DFT results

When Mg₅MnSb₄ in P3m1, trigonal is calculated with r2SCAN+rVV10, the mean Bader basin volume (Mg) is 7.4 Å³, the mean Bader basin volume (Mn) is 17.8 Å³ and the mean Bader basin volume (Sb) is 49.9 Å³.